Calculations on Ag1 Ga2 Pt3 (P4/mmm, tetragonal) with DFT (PBEsol) yield a conventional cell volume (Z = 1) of 89.69 Å³ and a volume per atom of 14.95 Å³.
With r2SCAN+rVV10, we obtain for Hg1 Pb3 S1 Te3 (R3m, rhombohedral) a cell volume (hexagonal axes, 24 atoms) of 950.0 Å³ and a volume per atom of 39.58 Å³.